{"formula": "Sc2Ru2Ga intermetallic", "sg": "Immm", "xc": "r2SCAN", "unscreened free-carrier plasma energy ħω_p [eV]": 3.94, "smallest eigenvalue of the unscreened plasma frequency tensor [eV]": 3.31, "first (lowest) plasmon energy [eV]": 13.43, "solar-weighted absorptance of an optically thick sample [%]": 42, "fraction of daylight transmitted by a 10-nm-thick film [%]": 22, "hyperbolic bandwidth [eV]": 0.00}
{"formula": "titanium niobium indium nitride (Ti3NbIn2N2)", "sg": "P3m1", "xc": "r2SCAN", "unscreened free-carrier plasma energy ħω_p [eV]": 3.32, "smallest eigenvalue of the unscreened plasma frequency tensor [eV]": 2.19, "first (lowest) plasmon energy [eV]": 14.58, "solar-weighted absorptance of an optically thick sample [%]": 46, "fraction of daylight transmitted by a 10-nm-thick film [%]": 21, "hyperbolic bandwidth [eV]": 0.00}
{"formula": "Mo3P2", "sg": "Pnma", "xc": "r2SCAN", "unscreened free-carrier plasma energy ħω_p [eV]": 2.90, "smallest eigenvalue of the unscreened plasma frequency tensor [eV]": 2.17, "first (lowest) plasmon energy [eV]": 23.17, "solar-weighted absorptance of an optically thick sample [%]": 43, "fraction of daylight transmitted by a 10-nm-thick film [%]": 18, "hyperbolic bandwidth [eV]": 0.00}
{"formula": "Y2Zr intermetallic", "sg": "I4/mmm", "xc": "r2SCAN", "unscreened free-carrier plasma energy ħω_p [eV]": 2.19, "first (lowest) plasmon energy [eV]": 13.26, "quasi-static Q_LSPR (−ε1/ε2) at 633 nm": 0.24, "solar-weighted absorptance of an optically thick sample [%]": 40, "fraction of daylight transmitted by a 10-nm-thick film [%]": 29, "mean imaginary dielectric constant ε₂ due to interband transitions at wavelengths of 800 to 2500 nm": 45}
{"formula": "strontium magnesium antimonide (SrMgSb2)", "sg": "I4/mmm", "xc": "r²SCAN+rVV10", "unscreened free-carrier plasma energy ħω_p [eV]": 3.64, "smallest eigenvalue of the unscreened plasma frequency tensor [eV]": 0.24, "first (lowest) plasmon energy [eV]": 12.83, "solar-weighted absorptance of an optically thick sample [%]": 54, "fraction of daylight transmitted by a 10-nm-thick film [%]": 67, "hyperbolic bandwidth [eV]": 1.39}
{"formula": "Y2MgAu4Al3 intermetallic", "sg": "P-4m2", "xc": "r2SCAN", "unscreened free-carrier plasma energy ħω_p [eV]": 4.85, "smallest eigenvalue of the unscreened plasma frequency tensor [eV]": 3.94, "first (lowest) plasmon energy [eV]": 11.32, "quasi-static Q_LSPR (−ε1/ε2) at 633 nm": 0.79, "solar-weighted absorptance of an optically thick sample [%]": 35, "fraction of daylight transmitted by a 10-nm-thick film [%]": 37}
{"formula": "scandium ruthenium aluminum silicide (Sc2Ru5AlSi2)", "sg": "P4/mbm", "xc": "r2SCAN", "unscreened free-carrier plasma energy ħω_p [eV]": 3.43, "smallest eigenvalue of the unscreened plasma frequency tensor [eV]": 2.55, "first (lowest) plasmon energy [eV]": 20.71, "solar-weighted absorptance of an optically thick sample [%]": 50, "fraction of daylight transmitted by a 10-nm-thick film [%]": 25, "hyperbolic bandwidth [eV]": 0.00}
{"formula": "yttrium scandium copper silicide (YScCu2Si2)", "sg": "P-3m1", "xc": "r2SCAN", "unscreened free-carrier plasma energy ħω_p [eV]": 3.15, "smallest eigenvalue of the unscreened plasma frequency tensor [eV]": 2.22, "first (lowest) plasmon energy [eV]": 15.41, "quasi-static Q_LSPR (−ε1/ε2) at 633 nm": 0.24, "solar-weighted absorptance of an optically thick sample [%]": 47, "fraction of daylight transmitted by a 10-nm-thick film [%]": 35}
{"formula": "BaPd4Bi12 intermetallic", "sg": "Im-3", "xc": "r²SCAN+rVV10", "unscreened free-carrier plasma energy ħω_p [eV]": 3.94, "first (lowest) plasmon energy [eV]": 12.22, "quasi-static Q_LSPR (−ε1/ε2) at 633 nm": 0.49, "solar-weighted absorptance of an optically thick sample [%]": 34, "fraction of daylight transmitted by a 10-nm-thick film [%]": 22, "mean imaginary dielectric constant ε₂ due to interband transitions at wavelengths of 800 to 2500 nm": 45}
{"formula": "Mn2Co4Zn3 intermetallic", "sg": "P-3m1", "xc": "r2SCAN", "unscreened free-carrier plasma energy ħω_p [eV]": 5.46, "smallest eigenvalue of the unscreened plasma frequency tensor [eV]": 5.26, "first (lowest) plasmon energy [eV]": 14.89, "solar-weighted absorptance of an optically thick sample [%]": 40, "fraction of daylight transmitted by a 10-nm-thick film [%]": 27, "hyperbolic bandwidth [eV]": 0.00}
{"formula": "scandium zinc germanide (Sc6Zn23Ge)", "sg": "Fm-3m", "xc": "r2SCAN", "unscreened free-carrier plasma energy ħω_p [eV]": 3.35, "first (lowest) plasmon energy [eV]": 13.21, "quasi-static Q_LSPR (−ε1/ε2) at 633 nm": 0.20, "solar-weighted absorptance of an optically thick sample [%]": 38, "fraction of daylight transmitted by a 10-nm-thick film [%]": 24, "mean imaginary dielectric constant ε₂ due to interband transitions at wavelengths of 800 to 2500 nm": 53}
{"formula": "MgPd3 intermetallic", "sg": "Pmmn", "xc": "r2SCAN", "unscreened free-carrier plasma energy ħω_p [eV]": 3.64, "smallest eigenvalue of the unscreened plasma frequency tensor [eV]": 2.80, "first (lowest) plasmon energy [eV]": 7.08, "quasi-static Q_LSPR (−ε1/ε2) at 633 nm": 0.21, "solar-weighted absorptance of an optically thick sample [%]": 39, "fraction of daylight transmitted by a 10-nm-thick film [%]": 25}
{"formula": "Sc4RuRh3 intermetallic", "sg": "I4/mmm", "xc": "r2SCAN", "unscreened free-carrier plasma energy ħω_p [eV]": 4.85, "first (lowest) plasmon energy [eV]": 10.84, "quasi-static Q_LSPR (−ε1/ε2) at 633 nm": 0.52, "solar-weighted absorptance of an optically thick sample [%]": 41, "fraction of daylight transmitted by a 10-nm-thick film [%]": 42, "hyperbolic bandwidth [eV]": 0.00}
{"formula": "calcium tin bismuth nitride (Ca2SnBiN)", "sg": "P4/mmm", "xc": "r2SCAN", "unscreened free-carrier plasma energy ħω_p [eV]": 3.89, "smallest eigenvalue of the unscreened plasma frequency tensor [eV]": 3.81, "first (lowest) plasmon energy [eV]": 12.98, "quasi-static Q_LSPR (−ε1/ε2) at 633 nm": 0.11, "solar-weighted absorptance of an optically thick sample [%]": 43, "fraction of daylight transmitted by a 10-nm-thick film [%]": 31}
{"formula": "Ca4Hg3Cd", "sg": "R-3m", "xc": "r2SCAN", "unscreened free-carrier plasma energy ħω_p [eV]": 6.11, "smallest eigenvalue of the unscreened plasma frequency tensor [eV]": 6.03, "first (lowest) plasmon energy [eV]": 6.78, "quasi-static Q_LSPR (−ε1/ε2) at 633 nm": 1.2, "solar-weighted absorptance of an optically thick sample [%]": 27, "fraction of daylight transmitted by a 10-nm-thick film [%]": 50}
{"formula": "Hf2GaAl5", "sg": "Pbam", "xc": "r2SCAN", "unscreened free-carrier plasma energy ħω_p [eV]": 6.77, "smallest eigenvalue of the unscreened plasma frequency tensor [eV]": 6.58, "first (lowest) plasmon energy [eV]": 16.43, "quasi-static Q_LSPR (−ε1/ε2) at 633 nm": 0.25, "solar-weighted absorptance of an optically thick sample [%]": 33, "fraction of daylight transmitted by a 10-nm-thick film [%]": 31}
{"formula": "niobium gold carbide (Nb2AuC)", "sg": "R-3m", "xc": "r2SCAN", "unscreened free-carrier plasma energy ħω_p [eV]": 4.93, "smallest eigenvalue of the unscreened plasma frequency tensor [eV]": 4.17, "first (lowest) plasmon energy [eV]": 17.42, "solar-weighted absorptance of an optically thick sample [%]": 43, "fraction of daylight transmitted by a 10-nm-thick film [%]": 25, "hyperbolic bandwidth [eV]": 0.00}
{"formula": "La3Cu4", "sg": "Cmcm", "xc": "r2SCAN", "unscreened free-carrier plasma energy ħω_p [eV]": 2.86, "smallest eigenvalue of the unscreened plasma frequency tensor [eV]": 2.80, "first (lowest) plasmon energy [eV]": 11.34, "quasi-static Q_LSPR (−ε1/ε2) at 633 nm": 0.65, "solar-weighted absorptance of an optically thick sample [%]": 34, "fraction of daylight transmitted by a 10-nm-thick film [%]": 27}
{"formula": "lanthanum nickel germanide (La3Ni2Ge3)", "sg": "Cmcm", "xc": "r2SCAN", "unscreened free-carrier plasma energy ħω_p [eV]": 1.90, "smallest eigenvalue of the unscreened plasma frequency tensor [eV]": 1.23, "first (lowest) plasmon energy [eV]": 13.68, "solar-weighted absorptance of an optically thick sample [%]": 51, "fraction of daylight transmitted by a 10-nm-thick film [%]": 29, "hyperbolic bandwidth [eV]": 0.00}
{"formula": "Co4RhIr intermetallic", "sg": "F-43m", "xc": "r2SCAN", "unscreened free-carrier plasma energy ħω_p [eV]": 5.47, "first (lowest) plasmon energy [eV]": 8.92, "quasi-static Q_LSPR (−ε1/ε2) at 633 nm": 0.52, "solar-weighted absorptance of an optically thick sample [%]": 34, "fraction of daylight transmitted by a 10-nm-thick film [%]": 24, "mean imaginary dielectric constant ε₂ due to interband transitions at wavelengths of 800 to 2500 nm": 51}
{"formula": "Y3Te2Se", "sg": "I4/mmm", "xc": "r²SCAN+rVV10", "unscreened free-carrier plasma energy ħω_p [eV]": 4.37, "smallest eigenvalue of the unscreened plasma frequency tensor [eV]": 1.62, "first (lowest) plasmon energy [eV]": 2.29, "transparency bandwidth above the plasmon resonance [eV]": 0.00, "quasi-static Q_LSPR (−ε1/ε2) at 633 nm": 0.94, "solar-weighted absorptance of an optically thick sample [%]": 43}
{"formula": "MgRh2Bi intermetallic", "sg": "P4/mmm", "xc": "r2SCAN", "unscreened free-carrier plasma energy ħω_p [eV]": 5.65, "smallest eigenvalue of the unscreened plasma frequency tensor [eV]": 4.49, "first (lowest) plasmon energy [eV]": 15.80, "solar-weighted absorptance of an optically thick sample [%]": 41, "fraction of daylight transmitted by a 10-nm-thick film [%]": 21, "hyperbolic bandwidth [eV]": 0.00}
{"formula": "Sr3Pd6PtB2", "sg": "R-3m", "xc": "r2SCAN", "unscreened free-carrier plasma energy ħω_p [eV]": 2.69, "smallest eigenvalue of the unscreened plasma frequency tensor [eV]": 2.14, "first (lowest) plasmon energy [eV]": 20.89, "quasi-static Q_LSPR (−ε1/ε2) at 633 nm": 0.10, "solar-weighted absorptance of an optically thick sample [%]": 44, "fraction of daylight transmitted by a 10-nm-thick film [%]": 29}
{"formula": "Cu7Au3Ga4 intermetallic", "sg": "C2/m", "xc": "r2SCAN", "unscreened free-carrier plasma energy ħω_p [eV]": 6.83, "smallest eigenvalue of the unscreened plasma frequency tensor [eV]": 6.40, "first (lowest) plasmon energy [eV]": 13.91, "quasi-static Q_LSPR (−ε1/ε2) at 633 nm": 0.72, "solar-weighted absorptance of an optically thick sample [%]": 27, "fraction of daylight transmitted by a 10-nm-thick film [%]": 30}